Within r2SCAN+rVV10, Cs2Ag2ZrS4 (C222) is found to have a quadrupole coupling size (Zr) of 1.53 MHz, a highest NQR line (Zr) of 0.440 MHz, a field gradient Vzz (S) of 5.48 ×10²¹ V/m², a field gradient's asymmetry (S) of 0.64, a quadrupole coupling size (S) of 9.20 MHz and a highest NQR line (S) of 4.90 MHz.

Within DFT (r2SCAN), Ti2Pd8Zn (C2/m) is found to have a quadrupole coupling size (Zn) of 7.71 MHz and a highest NQR line (Zn) of 2.30 MHz.